Simulation summary

a (100)-oriented BeZnSi2As4 surface in I-4, No. 82 was studied in the study of adsorption in HSE06 (starting from r²SCAN's structures), where its adsorption energy of CO by HSE06 equals -0.59 eV.